First-principles data

| crystal | symmetry | method | result |
|---|---|---|---|
| rhombohedral Li2MgZnN2 | R3m, no. 160 | DFT (r2SCAN) | ρ 3.69 g/cm³; decomposition energy ΔEd (compound minus competing phases) -3 meV/atom; atomisation energy per atom 3.24 eV per atom |
| cubic Cr2NiIn | F-43m, no. 216 | DFT (r2SCAN) | ρ 7.72 g/cm³; decomposition energy ΔEd (compound minus competing phases) 206 meV/atom; atomisation energy per atom 3.41 eV per atom; density of states at the Fermi energy 0.58 per eV per atom |